Computed values

formula  space group  system  theory  remark  cleavage energy E_cl [J/m2]
TaBSe  R-3m, rhombohedral  isolated sheet, 2 layers thick  r2SCAN+D3(BJ)  doubtful  0.64
Ti2Te2P  R-3m  sheet, 2 layers  r2SCAN+D3(BJ)  -  0.45
MoReS4  Pmmn, orthorhombic  isolated sheet, 2 layers thick  r2SCAN+D3(BJ)  -  0.50
molybdenum ditelluride  P21/m, monoclinic  isolated sheet, 2 layers thick  rev-vdW-DF2  -  0.36
CdAt2  R-3m, rhombohedral  isolated sheet, 2 layers thick  HSE06+D3  -  0.15
diarsenic trioxide  P21, monoclinic  isolated sheet, 1-layer  MACE-MPA-0+D3(BJ) (machine-learned potential)  -  0.42
VSe2  P-6m2  sheet, 1 layer  r2SCAN+D3(BJ)  -  0.43
MnPdTe2  R3m  sheet, 1 layer  rVV10  -  0.52